BiMg₂FeO₆ in R3, No. 146, evaluated at temperature T = 300 K; r2SCAN+U; lattice thermal conductivity 8.8 W m-1 K-1; isotope-pure lattice thermal conductivity (LTC) 8.9 W m-1 K-1; lattice thermal conductivity at a grain size of 100 nm 4.5 W m-1 K-1; lattice contribution to the thermal diffusivity 3.1 mm²/s; volumetric specific heat at constant volume 2.86 MJ/(m³ K); heat-capacity-weighted anharmonic phonon linewidth as a percentage of frequency 1.4
Sr₂ThH₈ in Immm, No. 71, evaluated at temperature T = 300 K; r2SCAN meta-GGA; lattice contribution to the thermal conductivity parallel to a 12 W m-1 K-1; phonon thermal conductivity along b 8.7 W m-1 K-1; κ_L along c 7.6 W m-1 K-1
SrHg₂O₂Cl₂ in P2₁/c, No. 14, evaluated at temperature T = 300 K; r2SCAN meta-GGA; lattice contribution to the thermal conductivity parallel to a 1.1 W m-1 K-1; phonon thermal conductivity along b 1.1 W m-1 K-1; κ_L along c 1.0 W m-1 K-1
ZnPtF₆ in P3̄1c, No. 163, evaluated at temperature T = 600 K; r2SCAN meta-GGA; lattice thermal conductivity 2.7 W m-1 K-1; isotope-pure lattice thermal conductivity (LTC) 2.7 W m-1 K-1; lattice thermal conductivity at a grain size of 100 nm 2.3 W m-1 K-1; lattice contribution to the thermal diffusivity 0.82 mm²/s; volumetric specific heat at constant volume 3.23 MJ/(m³ K); heat-capacity-weighted anharmonic phonon linewidth as a percentage of frequency 5.9
CrPSe₂S₂ in C2/m, No. 12, evaluated at temperature T = 600 K; r2SCAN+rVV10; lattice thermal conductivity 3.6 W m-1 K-1; isotope-pure lattice thermal conductivity (LTC) 3.6 W m-1 K-1; lattice thermal conductivity at a grain size of 100 nm 2.4 W m-1 K-1; lattice contribution to the thermal diffusivity 2.0 mm²/s; volumetric specific heat at constant volume 1.82 MJ/(m³ K); heat-capacity-weighted anharmonic phonon linewidth as a percentage of frequency 1.9
cotunnite-type CaH₂ in Pnma, No. 62, evaluated at temperature T = 300 K; r2SCAN meta-GGA; lattice contribution to the thermal conductivity parallel to a 13 W m-1 K-1; phonon thermal conductivity along b 15 W m-1 K-1; κ_L along c 13 W m-1 K-1
MgCd7Te8 in F-43m, at 300 K; r2SCAN+rVV10; lattice thermal conductivity 4.2 W m-1 K-1; isotope-pure lattice thermal conductivity (LTC) 4.3 W m-1 K-1; lattice thermal conductivity at a grain size of 100 nm 1.9 W m-1 K-1; lattice contribution to the thermal diffusivity 3.6 mm²/s; volumetric specific heat at constant volume 1.17 MJ/(m³ K); heat-capacity-weighted anharmonic phonon linewidth as a percentage of frequency 2.4
Sr₂BiAlSe₅ in Cmc2₁, No. 36, evaluated at temperature T = 300 K; r2SCAN+rVV10; lattice thermal conductivity 1.3 W m-1 K-1; isotope-pure lattice thermal conductivity (LTC) 1.3 W m-1 K-1; lattice thermal conductivity at a grain size of 100 nm 1.0 W m-1 K-1; lattice contribution to the thermal diffusivity 0.90 mm²/s; volumetric specific heat at constant volume 1.45 MJ/(m³ K); heat-capacity-weighted anharmonic phonon linewidth as a percentage of frequency 2.0
Sr₃Al₂P₄ in C2/c, No. 15, evaluated at temperature T = 300 K; r2SCAN meta-GGA; lattice contribution to the thermal conductivity parallel to a 2.7 W m-1 K-1; phonon thermal conductivity along b 2.7 W m-1 K-1; κ_L along c 2.3 W m-1 K-1
chalcopyrite CuAlSe₂ in I4̄2d, No. 122, evaluated at temperature T = 300 K; r2SCAN meta-GGA; lattice thermal conductivity 5.7 W m-1 K-1; isotope-pure lattice thermal conductivity (LTC) 5.8 W m-1 K-1; lattice thermal conductivity at a grain size of 100 nm 2.5 W m-1 K-1; lattice contribution to the thermal diffusivity 3.3 mm²/s; volumetric specific heat at constant volume 1.76 MJ/(m³ K); heat-capacity-weighted anharmonic phonon linewidth as a percentage of frequency 1.7
zircon-type TbVO₄, evaluated at temperature T = 600 K; r2SCAN meta-GGA; lattice thermal conductivity 4.3 W m-1 K-1; isotope-pure lattice thermal conductivity (LTC) 4.3 W m-1 K-1; lattice thermal conductivity at a grain size of 100 nm 3.4 W m-1 K-1; lattice contribution to the thermal diffusivity 1.5 mm²/s; volumetric specific heat at constant volume 2.80 MJ/(m³ K); heat-capacity-weighted anharmonic phonon linewidth as a percentage of frequency 4.4
CoMn₄O₈ in C2/m, No. 12, evaluated at temperature T = 300 K; r2SCAN+U; lattice contribution to the thermal conductivity parallel to a 13 W m-1 K-1; phonon thermal conductivity along b 15 W m-1 K-1; κ_L along c 6.0 W m-1 K-1